DFT results

Formula, Space group, Method, Colour CIELAB (L*), Colour CIELAB (a*), Colour CIELAB (b*), Colour CIELAB (C*)
Zn2Ag4Sr, I4/mmm, r²SCAN, 89, -1, 3, 3
Sc3RhInAl2Ge2, Amm2, r²SCAN, 75, 0.00, -2, 2
Mn3Ti2Si, P63/mmc, r²SCAN, 79, 1, 1, 2
Sr2Eu(AsO4)2, R-3m, r²SCAN, 38, -2, 0.00, 2
CuRu2Zr3, P4/mmm, r²SCAN, 77, 0.00, 7, 7
Sn2Al3AuY3, P-62m, r²SCAN, 78, -1, 1, 2
VNb2B6, P6/mmm, r²SCAN, 84, 0.00, 11, 11
Mg24Ho5, I-43m, r²SCAN, 87, 4, 1, 4